Compound  Symmetry  Theory  Result
In2ZrF6  Pnnm  GGA-PBE  volume of the conventional unit cell (Z = 2) 490.7 Å³; volume per atom 27.26 Å³
alpha-quartz SiO2  P3221  MACE-MPA-0 (machine-learned potential)  unit-cell volume (9 atoms) 120.3 Å³
KLi2LuSb2  C2/m  PET-OMat-S (machine-learned potential)  volume of the conventional unit cell (Z = 2) 324.4 Å³
Li4BaSb2  R-3m  GGA-PBEsol  unit cell volume (hexagonal axes) 502.3 Å³; number of atoms in the cell 21
TaWCr2  Fm-3m  LDA  conventional cell volume (16 atoms) 216.7 Å³
TiTaNb2C2  P3m1  GGA-PBEsol  volume of the conventional unit cell (Z = 1) 80.88 Å³
Na2PdS2  Cmc21  PET-OMat-S (machine-learned potential)  volume of the unit cell (20 atoms) 410.3 Å³
BaMgZnAl2  Imm2  r²SCAN  unit cell volume 245.3 Å³; number of formula units Z 2
Ca2PtSe  R-3m  r²SCAN  conventional cell volume (hexagonal axes) 305.8 Å³; number of formula units Z 3; volume per atom 25.48 Å³
ordered ScSn0.5Ge0.5  P21/m  r²SCAN  volume of the unit cell (8 atoms) 171.2 Å³
Ga2SbAs  Cmmm  r²SCAN  unit cell volume (16 atoms) 434.5 Å³
BaHgPb  P63mc  r²SCAN  cell volume 205.4 Å³; number of atoms in the cell 6